Computed values

Within HSEsol, AsP₄ (Cmc2₁) is found to have an energy of formation of 0.00 eV per atom.
Within PET-OMAD-S (machine-learned potential), Al_In in InB₄P₅ (Imm2) (substituted fraction x = 1/5) is found to have a substitution energy of -1.29 eV.
Within AMSET without the carriers' screening of phonons (r2SCAN's bands fitted to HSE06's, with spin-orbit coupling), In₂S₃ (Fddd) (temperature: 300, bands: hse06, carriers: electrons, doping: 19) is found to have a mobility of electrons at 300 K by AMSET of 22 cm²/(V s), a mobility of electrons at 300 K by AMSET along the second-best axis of 30 cm²/(V s), a share of polar phonons in the pure crystal's scattering of electrons at 300 K of 99 %, a rate at which polar phonons scatter electrons in the pure crystal at 300 K of 127.7 per ps, a mobility with 10¹⁹ electrons per cm³ at 300 K by AMSET of 19 cm²/(V s) and a conductivity with 10¹⁹ electrons per cm³ at 300 K by AMSET of 30 S/cm. As measured, In2S3 (I41/amd) has an electron mobility of 17.6 cm²/(V s) (n-type).
Within r2SCAN, Ag_Cu in WCuO₃F₂ (P2₁/m) (substituted fraction x = 1/4) (remark: doubtful) is found to have a net spin moment of the cell of 4 μB.